First-principles data

We ran a hydrogen-like model (on r2SCAN+rVV10's band mass) on a substitutional lanthanum impurity at the strontium site (La_Sr) in strontium pyroantimonate (Sr2Sb2O7) (Imma, orthorhombic) (remark: a hydrogen-like estimate) and found that its HSE06 donor transition level of the dopant below the conduction-band minimum is 0.03 eV and its HSE06 depth of the defect's deepest level from the nearer band edge is 0.03 eV.